{"formula": "orthorhombic SiGeO4", "sg": "Cmmm, orthorhombic", "xc": "LAK", "conventional cell volume [Å³]": 103.4, "number of formula units Z": 2, "volume per atom [Å³]": 8.619}
{"formula": "tetragonal Mn4H5", "sg": "P-42m, tetragonal", "xc": "PET-OMat-S (machine-learned potential)", "conventional cell volume (Z = 1) [Å³]": 68.53}
{"formula": "Ca2CdZnSe4", "sg": "Amm2", "xc": "DFT (PBEsol)", "volume of the conventional unit cell [Å³]": 472.8, "number of formula units Z": 2, "volume per atom [Å³]": 29.55}
{"formula": "NaCl-type potassium bromide", "xc": "DFT (PBE)", "volume of the unit cell (Z = 4) [Å³]": 301.7, "volume per atom [Å³]": 37.71}
{"formula": "rhombohedral scandium sesquioxide", "sg": "R-3c, rhombohedral", "xc": "rigid-ion Morse (force field)", "unit cell volume (hexagonal axes, Z = 6) [Å³]": 352.3, "volume per atom [Å³]": 11.74}
{"formula": "ZrSi4C5", "sg": "Imm2", "xc": "PET-MAD-S 1.6 (machine-learned potential)", "conventional cell volume (Z = 2) [Å³]": 227.7}
{"formula": "tetragonal Sr2ScVO6", "sg": "I4/m, tetragonal", "xc": "DFT (PBE)", "unit-cell volume [Å³]": 249.1, "number of atoms in the cell": 20}
{"formula": "tetragonal lithium aluminum diselenide", "sg": "I-42d, tetragonal", "xc": "r2SCAN0", "unit cell volume [Å³]": 366.8, "number of atoms in the cell": 16}
{"formula": "cubic WAu3", "sg": "Fm-3m, cubic", "xc": "MACE-MPA-0 (machine-learned potential)", "unit cell volume [Å³]": 274.9, "number of atoms in the cell": 16}
{"formula": "orthorhombic NbTe3", "sg": "Cmcm, orthorhombic", "xc": "r2SCAN+rVV10", "unit cell volume [Å³]": 430.7, "number of atoms in the cell": 16}
{"formula": "Cs2Tl2Br3Cl3", "sg": "Fmm2", "xc": "DFT (PBEsol)", "unit cell volume (40 atoms) [Å³]": 1438, "volume per atom [Å³]": 35.96}
{"formula": "monoclinic In2Ta2O5", "sg": "Pm, monoclinic", "xc": "r2SCAN meta-GGA", "cell volume V (18 atoms) [Å³]": 311.8}